BaSrFe4O8 (Cmc21) was studied in hybrid DFT (HSE06), where its calculated band gap equals 4.53 eV.
BaSrMgZnN (Pmmm) was studied in DFT (r2SCAN), where its calculated band gap equals 0.00 eV.
In experiments on Al2O3 (phase not stated), the band gap is 8.85 eV (perpendicular orientation). Rh2O3(II)-type alumina was studied in DD-r2SCANH, where its calculated band gap equals 9.45 eV.
HgAg₂SiTe₄ (I4̄2m) was studied in hybrid DFT (HSE06), where its calculated band gap equals 0.67 eV.